Computed values

Q: What does r2SCAN+rVV10 give for Ag3PuBr8 (R-3m)?
A: The enthalpy of formation is -0.9 eV atom⁻¹.

Q: What does r2SCAN with spin–orbit coupling give for Ca2Sb2O2Se3 (C2/m)?
A: The valence-band spin-splitting energy is 0.00 meV, the α (VB spin splitting) is 0.00 eV Å, the conduction-band spin splitting Δ_c is 0.00 meV and the conduction band spin splitting parameter α_c is 0.00 eV Å.

Q: What does HSE06 hybrid DFT give for rhombohedral TaNb3S8 (R-3m, No. 166)?
A: The calculated bandgap energy is 0.0 eV.

Task: estimate the r2SCAN meta-GGA result for the (010) base-centered orthorhombic (BCO) nickel titanium surface (remark: on (010), N next to Ti, H to Ni and Ti).
Answer: E_a(NH3* dissociation, r2SCAN) 0.79 eV, E_FS(NH3 dissociation, adjacent fragments, r²SCAN) -2.36 eV and E_TS(NH3 dissociation, r²SCAN) -0.401 eV

Task: estimate the r2SCAN+rVV10 and r2SCAN result for chalcopyrite InGaAs2 (remark: signs depend on the cell's orientation).
Answer: piezoelectric tensor component e14 -0.12 C/m2 and piezoelectric tensor component e36 -0.13 C/m2

Q: What does HSE06 hybrid DFT give for tetragonal lithium selenide (Li2Se) (I41md, No. 109)?
A: The calculated direct gap E_g^dir is 2.65 eV and the calculated band gap in the presence of spin-orbit coupling is 2.56 eV.

Q: What does DFT (PBEsol) give for NbNi2 (Immm)?
A: The lowest ω_opt(Γ) (< 0 if imaginary) is 167.0 cm⁻¹, the electron-phonon coupling strength λ is 0.511 and the conduction-electron mean free path at 300 K is 5.789 nm.

Task: estimate the r2SCAN+rVV10 shifted to the HSE06 gap result for orthorhombic Na2CaMgBi2 (Pmc21, No. 26).
Answer: calculated E_onset − E_g 0.30 eV, direct absorption onset at α = 10 μm⁻¹ 1.91 eV, direct contribution to the absorption coefficient at 589 nm 19 per μm and photovoltaic efficiency limit of a 0.5 μm film from direct optical transitions 15.0 %

Task: estimate the r2SCAN meta-GGA result for tetragonal V2Re (I4/mmm, No. 139).
Answer: density of states at the Fermi level 0.44 per eV per atom

Q: What does r2SCAN meta-GGA give for the (210) orthorhombic Ba3In surface (Pnma, No. 62)?
A: The workfunction is 2.3 eV.

Task: estimate the r2SCAN+U result for rhombohedral CoPdF6 (R-3, No. 148).
Answer: highest lattice vibrational frequency 624 cm⁻¹, highest long-wavelength LO phonon frequency ω_LO 614 cm⁻¹, average phonon frequency ⟨ω⟩ 304 cm⁻¹, Debye temperature Θ_D based on the mean phonon frequency ⟨ω⟩ 583 K, largest phonon band gap 120 cm⁻¹ and zero-point vibrational energy (ZPVE) 56.5 meV atom⁻¹

Task: estimate the r2SCAN with spin–orbit coupling result for ScTaS4 (P2/m) (remark: The undoped crystal's own electrons and holes change the coefficient by 10 μV/K or more up to 10¹⁸ per cm³ at 300 K, up to 10¹⁹ at 600 K and up to 10²⁰ at 900 K, and the second set's often at heavier doping and lower temperature too. Those values, of which some even have their sign reversed, hang on the gap, and on giving electrons and holes the same relaxation time. r2SCAN usually makes a gap too narrow. HSE06 gives these bands a gap of 0.70 eV).
Answer: thermopower S (undoped, best-conducting direction, 300 K) -547 μV K⁻¹, thermopower S (undoped, best-conducting direction, 600 K) -336 μV K⁻¹, thermopower S (undoped, best-conducting direction, 900 K) -247 μV K⁻¹, Seebeck coefficient S of the undoped material at 300 K along the axis of second-highest conductivity 561 μV K⁻¹, Seebeck coefficient S of the undoped material at 600 K along the axis of second-highest conductivity 386 μV K⁻¹ and Seebeck coefficient S of the undoped material at 900 K along the axis of second-highest conductivity 319 μV K⁻¹

Q: What does MACE-MPA-0 (machine-learned potential) give for cubic Mo12RhPb3 (Fm-3, No. 202)?
A: The bulk modulus is 241 GPa.

Q: What does r2SCAN meta-GGA give for triclinic CuAl2Si2As5 (P1, No. 1)?
A: The V/N is 21 A^3/atom.

Task: estimate the HSE06 hybrid DFT result for Rb2BaHgF8 (P2/m).
Answer: calculated direct gap E_g^dir 1.74 eV and calculated band gap in the presence of spin-orbit coupling 1.74 eV

Q: What does r2SCAN meta-GGA give for orthorhombic HoAsS (Pnma, No. 62) (evaluated at temperature T = 600 K)?
A: The 50% thermal conductivity accumulation frequency at 100 nm grain size is 92 cm⁻¹ and the 90% thermal conductivity accumulation frequency at 100 nm grain size is 187 cm⁻¹.

Task: estimate the r2SCAN meta-GGA result for tetragonal Rh2VSn (I4/mmm, No. 139).
Answer: unscreened intraband plasma energy 1.65 eV, smallest principal value of unscreened ħω_p 1.39 eV, solar absorptivity of the opaque material 43 %, T_lum (film thickness 10 nm) 23 % and average interband ε₂ between 800 and 2500 nm 41

Task: estimate the r2SCAN meta-GGA result for hexagonal MnSn (P63/mmc, No. 194).
Answer: calculated band gap in the presence of spin-orbit coupling 0.00 eV

Q: What does r2SCAN meta-GGA give for rhombohedral HfTiCr3As5 (R3m, No. 160)?
A: The ρ is 7.18 g/cc, the decomposition energy (negative if stable) is -1 meV atom⁻¹, the cohesive energy is 4.27 eV atom⁻¹ and the electronic DOS g(E_F) is 0.29 per eV per atom.

Q: What does r2SCAN meta-GGA give for cubic ZrW2 (Fd-3m, No. 227)?
A: The net magnetization is 0.0 μB per atom.

Task: estimate the r2SCAN+rVV10 result for triclinic (H6IO6)(HSO4) (P-1, No. 2).
Answer: H 1s PDOS per atom integrated over occupied states 0.3, normalized first moment of the occupied H 1s projected density of states about the VBM -6.77 eV, S 3p PDOS per atom integrated over occupied states 1.3, normalized first moment of the occupied S 3p projected density of states about the VBM -6.09 eV, I 5p PDOS per atom integrated over occupied states 1.6 and normalized first moment of the occupied I 5p projected density of states about the VBM -7.02 eV

Q: What does r2SCAN meta-GGA give for triclinic Ba2MgZn5 (P1, No. 1)?
A: The spectral width of the indefinite-permittivity range is 0.00 eV and the average interband ε₂ between 800 and 2500 nm is 42.

Task: estimate the r2SCAN meta-GGA result for monoclinic AgAu7Ga3 (C2/m, No. 12).
Answer: Im ε_inter at ħω = 3 eV 7.2 and Im ε_inter at ħω = 5 eV 4.6

Task: estimate the r2SCAN meta-GGA result for orthorhombic Nd3NiGa10 (Pmmm, No. 47).
Answer: small-sphere absorption in water over the 400–700 nm range 11 μm²/μm³ and small-sphere absorption in water over the 700–1350 nm range 4.1 μm²/μm³

Task: estimate the r2SCAN+rVV10 result for monoclinic selenium (Se) (P2/c, No. 13).
Answer: net magnetization 0.0 μB per atom

Task: estimate the HSE06 hybrid DFT result for a neutral Al-on-Sc antisite (site 3 of 3) in Sc3In3AlN7 (R3m) (42-atom cell, from the pure elements) (remark: doubtful: it includes the strain energy of another functional's geometry).
Answer: defect formation energy 2.2 eV

Task: estimate the r2SCAN meta-GGA result for tetragonal La2TiPd3Sn4 (P-4m2, No. 115).
Answer: mean Bader basin volume V_Bader of La 23.6 Å3, mean Bader basin volume V_Bader of Ti 13.5 Å3, mean Bader basin volume V_Bader of Pd 23.4 Å3 and mean Bader basin volume V_Bader of Sn 25.0 Å3

Q: What does r2SCAN meta-GGA give for the (110) cubic Mg3Ta2Al18 surface (Fd-3m, No. 227) (Mg2TaAl4-terminated, with 3 Al beneath)?
A: The workfunction is 4.2 eV.

Task: estimate the r2SCAN meta-GGA result for NpOSe (P4/nmm).
Answer: transport spin polarization P_t 97 %

Task: estimate the r2SCAN meta-GGA result for wurtzite SiGe.
Answer: lowest ω_opt(Γ) (< 0 if imaginary) 77.41 cm⁻¹

Q: What does r2SCAN meta-GGA give for monoclinic Y6ScGaN8 (P2/m, No. 10) (remark: doubtful)?
A: The conduction-band effective mass is 0.25 mₑ.

Q: What does HSE06 hybrid DFT give for Ga5PAs3Sb (Imm2)?
A: The enthalpy of formation is -0.4 eV atom⁻¹.